* Hf4Pt4TlInSb2 (space group I-4): r2SCAN unit cell volume (24 atoms) 512.4 Å³